Computed values

formula & symmetry & method & formation energy per atom [eV atom⁻¹] \\
\hline
RhCo$_{2}$Cu$_{2}$Al & Imm2, orthorhombic & r²SCAN & 0.0 \\
Ti2Bi5S12 & C2/m & MACE-MPA-0 (machine-learned potential) & -0.6 \\
MoPtNi2 & I-4m2 & GGA-PBEsol & -0.2 \\
Pd$_{5}$AuAs$_{2}$ & Immm, orthorhombic & r²SCAN & -0.3 \\
Tl$_{3}$Ce$_{3}$GeSe$_{8}$ & R-3m, rhombohedral & r2SCAN+rVV10 & -1.2 \\
CoNi$_{5}$Si$_{6}$ & Pmm2, orthorhombic & r²SCAN & -0.4 \\
HfTi5C6 & P-3m1 & GGA-PBEsol & -0.9 \\
digold sulfide (Au$_{2}$S) & P4/nmm, tetragonal & r2SCAN+rVV10 & 0.1 \\